InPd4Pt4 [I4/mmm, No. 139] by HISS -> conventional cell volume (18 atoms) 275.1 Å³
F6Mn2V [P42/mnm, No. 136] by r²SCAN+U -> cell volume 233.6 Å³, number of formula units Z 2
sodium hydrosulfide [P4/nmm, No. 129] by HSE06+D3 -> unit cell volume (Z = 2) 114.9 Å³
OSnSr2 [Cmcm, No. 63] by HSEsol -> conventional cell volume 408.2 Å³, number of atoms in the cell 16
Fe3Li3O12Te2 [P2, No. 3] by r²SCAN -> unit cell volume (Z = 1) 206.6 Å³, volume per atom 10.33 Å³
CrGaO5Sr2 [Ima2, No. 46] by PBE+U -> cell volume V (36 atoms) 496.4 Å³
Ca6O4S4V [I4/mmm, No. 139] by GGA-PBEsol -> conventional cell volume (30 atoms) 562.5 Å³, volume per atom 18.75 Å³
SiC [P3m1] by Vashishta (force field) -> cell volume V 102.9 Å³, number of formula units Z 5, volume per atom 10.29 Å³
sodium orthoantimonate [P2/c, No. 13] by r²SCAN -> unit cell volume (16 atoms) 193.9 Å³
PdSe4Sn [C2/m, No. 12] by rVV10 -> cell volume V (12 atoms) 291.9 Å³, volume per atom 24.32 Å³
wurtzite MgTe [P63mc] by PET-OMat-S (machine-learned potential) -> conventional cell volume 138.1 Å³, number of atoms in the cell 4, volume per atom 34.52 Å³
Ca2MgSe3 [P-3m1, No. 164] by GGA-PBEsol -> volume of the unit cell (Z = 1) 141.5 Å³
CsSe6Th2 [Immm, No. 71] by r²SCAN+rVV10 -> cell volume 551.2 Å³, number of atoms in the cell 18
AlCl4In [P21/c, No. 14] by r²SCAN -> volume of the unit cell 716.2 Å³, number of formula units Z 4, volume per atom 29.84 Å³
AsSeSi [Pnna, No. 52] by HSE06+D3 -> volume of the unit cell (24 atoms) 551.0 Å³
Cd2KO3Rb [R-3m, No. 166] by MACE-MPA-0 (machine-learned potential) -> cell volume (hexagonal axes) 637.3 Å³, number of atoms in the cell 21, volume per atom 30.35 Å³
C2HfTa [P4/mmm, No. 123] by LDA -> unit cell volume (4 atoms) 45.21 Å³
Nb4O11 [P1, No. 1] by r²SCAN -> unit cell volume (Z = 1) 176.4 Å³, volume per atom 11.76 Å³
Cl6Cs2GaTl [Fm-3m, No. 225] by rVV10 -> unit cell volume 1257 Å³, number of formula units Z 4
CdHgSeTe [Pm, No. 6] by Stillinger-Weber (force field) -> conventional cell volume (8 atoms) 246.3 Å³
Co6GeO42Si11Sr12 [P1, No. 1] by r²SCAN+U -> volume of the unit cell (Z = 1) 1007 Å³, volume per atom 13.98 Å³
La2CoFeO6 [P4/mmm] by GGA-PBE -> cell volume V (Z = 1) 114.3 Å³
I2Rb3 [R-3m, No. 166] by rev-vdW-DF2 -> unit cell volume (hexagonal axes) 870.6 Å³, number of atoms in the cell 15
CsI4NaZn [P21/m, No. 11] by r²SCAN+rVV10 -> unit-cell volume (Z = 2) 563.5 Å³
GeNbRh [F-43m, No. 216] by LDA -> unit-cell volume (Z = 4) 202.0 Å³
GeLi4O4Zn [C2/m, No. 12] by MACE-MPA-0 (machine-learned potential) -> unit cell volume (20 atoms) 215.9 Å³
Hg6IMg7MoTe13 [R3, No. 146] by r²SCAN+rVV10 -> unit-cell volume (hexagonal axes, Z = 3) 2888 Å³
Au3Ge5La2 [Ibam, No. 72] by r²SCAN -> unit-cell volume 850.4 Å³, number of formula units Z 4
CNZr2 [Imma, No. 74] by GGA-PBEsol -> unit cell volume 392.4 Å³, number of formula units Z 8
CaPbSnTe3 [Imm2, No. 44] by GGA-PBEsol -> volume of the unit cell (12 atoms) 385.9 Å³
Ni2FeF7 [C2/c] by r²SCAN+U -> volume of the unit cell (Z = 4) 453.6 Å³, volume per atom 11.34 Å³
SSeW [Pm, No. 6] by r²SCAN+D3(BJ) -> unit cell volume (Z = 4) 231.3 Å³